Calculated properties

crystal & space group & method & result \\
\hline
lanthanum silver fluoride (La$_{2}$AgF$_{8}$) & C2/m & GGA-PBEsol & cell volume V 367.4 Å³; number of atoms in the cell 22; volume per atom 16.70 Å³ \\
ordered AlSe$_{0.75}$S$_{0.25}$ & P3m1 & PBEsol+D3(BJ) & conventional cell volume 183.8 Å³; number of atoms in the cell 8 \\
barium osmium nitride (Ba$_{3}$OsN$_{3}$) & P6$_{3}$/m & r²SCAN & unit cell volume 325.4 Å³; number of formula units Z 2; volume per atom 23.24 Å³ \\
CsAs$_{4}$O$_{6}$F & P6/mmm & optB86b-vdW & unit cell volume (Z = 1) 226.9 Å³; volume per atom 18.91 Å³ \\
In$_{2}$AlGaS$_{2}$Te$_{2}$ & C2 & GGA-PBE & unit cell volume 479.6 Å³; number of formula units Z 2 \\
RuRh3Sn8 & P422 & GGA-PBEsol & cell volume V (Z = 1) 231.8 Å³; volume per atom 19.32 Å³ \\
CuTe$_{2}$I & P2$_{1}$/c & r²SCAN+D3(BJ) & cell volume (Z = 4) 502.0 Å³ \\
thallium chromium fluoride (Tl$_{2}$CrF$_{6}$) & P$\bar{3}$m1 & GGA-PBEsol & unit cell volume (Z = 1) 139.3 Å³ \\
PtCu3 & P63/mmc & vdW-DF2 & cell volume 114.5 Å³; number of atoms in the cell 8 \\
LaPd2Ga3 & P6/mmm & LAK & unit cell volume (6 atoms) 116.4 Å³; volume per atom 19.41 Å³ \\
Ca2NCl & R-3m & r²SCAN & cell volume V (hexagonal axes, Z = 3) 227.2 Å³ \\
CrB-type MnB & - & SCAN+rVV10 & unit cell volume (8 atoms) 65.79 Å³ \\
ScInN2 & P4/mmm & GGA-PBE & conventional cell volume 48.98 Å³; number of atoms in the cell 4 \\
scandium aluminum gallium oxide (Sc$_{2}$AlGaO$_{6}$) & R3 & GGA-PBEsol & cell volume (hexagonal axes) 310.7 Å³; number of formula units Z 3; volume per atom 10.36 Å³ \\
titanium niobium molybdenum carbide (Ti$_{3}$NbMoC$_{5}$) & R3m & r²SCAN & volume of the unit cell (hexagonal axes) 311.4 Å³; number of formula units Z 3; volume per atom 10.38 Å³ \\
ZnAl$_{2}$SiO$_{6}$ & P$\bar{3}$m1 & PBE+D3(BJ) & conventional cell volume (10 atoms) 103.0 Å³ \\
aluminum tantalum carbide (Al$_{2}$TaC$_{3}$) & P$\bar{3}$m1 & MACE-MPA-0 (machine-learned potential) & unit cell volume 62.59 Å³; number of formula units Z 1 \\
intermetallic LuTiGa & P4/nmm & HSE & unit cell volume (6 atoms) 124.6 Å³; volume per atom 20.76 Å³ \\
magnesium zinc oxide (Mg$_{4}$Zn$_{3}$O$_{7}$) & R$\bar{3}$m & GGA-PBE & unit cell volume (hexagonal axes, Z = 3) 413.8 Å³ \\
SrBi$_{2}$O(BO$_{3}$)$_{2}$ & P6$_{3}$/m & r²SCAN+rVV10 & unit cell volume (Z = 6) 920.2 Å³ \\
HfTaCSi & R3m & GGA-PBE & unit cell volume (hexagonal axes, Z = 3) 178.6 Å³ \\
iron antimonide (FeSb$_{4}$) & C222$_{1}$ & r²SCAN & cell volume 483.2 Å³; number of atoms in the cell 20 \\
zinc-blende CdSe & - & r²SCAN+rVV10 & conventional cell volume (8 atoms) 227.1 Å³ \\
VPt4Se8Te2 & P3m1 & optPBE-vdW & volume of the unit cell (Z = 1) 350.2 Å³ \\